First-principles data

Q: What does DFT-PBEsol give for Ag2Li2NbO12Ta3 (R3, rhombohedral)?
A: The unit cell volume (hexagonal axes) is 684.6 Å³ and the number of formula units Z is 3.

Task: estimate the r²SCAN+U result for the nickel cobalt manganese fluoride NiCoMnF6 (P4_2nm, tetragonal).
Answer: cell volume V 215.5 Å³ and number of formula units Z 2

Task: estimate the DFT-PBE result for CuPt-ordered InGaP2 (R3m).
Answer: unit-cell volume (hexagonal axes) 288.8 Å³ and number of formula units Z 3

Task: estimate the rev-vdW-DF2 result for ordered NiTe0.5Se1.5 (C2/m, monoclinic).
Answer: cell volume V (24 atoms) 457.6 Å³ and volume per atom 19.07 Å³